Computed values

Formula, Space group, System, Method, Result
CuNpO₈Te₂, P1̄, -, r2SCAN+rVV10 shifted to the HSE06 gap, 589 nm refractive index along an indicatrix axis inclined at 17° to a 2.09; refractive index at 589 nm for light polarized at 21° to b 2.28; n(589 nm) at 13° from c 2.42
Li₂Mg₂S₃O₁₂, Pbcn, "Cu_Mg, optimal growth conditions for forming the defect", r2SCAN with HSE06 band edges, energy of formation for net charge +1 with the electron chemical potential at the VBM -0.35 eV; energy of formation for net charge 0 with the electron chemical potential at the VBM 0.58 eV; energy of formation for net charge -1 with the electron chemical potential at the VBM 4.47 eV; energy of formation for net charge -2 with the electron chemical potential at the VBM 10.71 eV; energy of formation for net charge -3 with the electron chemical potential at the VBM 17.22 eV
SrY2NiO5, P21/c, -, r2SCAN+U, D_calc 5.65 g cm⁻³; decomposition energy ΔEd (compound minus competing phases) 34 meV per atom
CoZr₂B₆, Pbam, -, DFT-r2SCAN, DOS at the Fermi level 0.16 per eV per atom
InIrY₄(100) surface, F4̄3m, a half layer of In termination above 2 Ir, DFT-r2SCAN, electron work function 3.8 eV
CuNiCaP₂, I4̄m2, -, DFT-r2SCAN, rigidity modulus 74.0 GPa; modulus of elasticity 183 GPa; Poisson's ratio ν 0.24; D_calc 5.09 g cm⁻³; bulk modulus B 116 GPa; AU 0.35
C₄H₁₈N₂O₉P₂Zn, P1̄, -, r2SCAN+rVV10, me* at 20° from the (100) plane normal 0.89 mₑ; me* at 26° from b 0.95 mₑ; effective electron mass at 21° to the ab-plane normal 1.3 mₑ
Al₂InNi₉, P4/mmm, -, DFT-r2SCAN, logarithmic derivative of the magnetic moment with respect to volume 1.12; bulk modulus B 191 GPa
InCd₂AgS₄, I4̄2m, under biaxial strain of -3% in the (001) plane, DFT-PBEsol, frequency of the lowest Γ-point optical mode (negative values denote imaginary frequencies) 40.67 cm⁻¹
Cr₂La₂BaO₇, I4/mmm, at a temperature of 300 K, r2SCAN+U, phonon thermal conductivity along the a axis 7.6 W/(m K); b-axis lattice thermal conductivity 7.6 W/(m K); c-axis lattice thermal conductivity 6.3 W/(m K)
MoNb₄Zr, C2/m, -, DFT-r2SCAN, unscreened Drude plasma frequency ħω_p 5.05 eV; minimum Drude plasma frequency over polarization directions 4.82 eV; first (lowest) plasmon energy 10.55 eV; plasmonic quality factor −ε1/ε2 at 633 nm 0.26; percentage of solar radiation absorbed by an opaque slab 32 %; T_lum (film thickness 10 nm) 20 %
cryolite-type GaNa₃F₆(101̄) surface, -, "F termination above F, F and Na", DFT-r2SCAN, outward relaxation of surface F atoms relative to the slab center -0.24 Å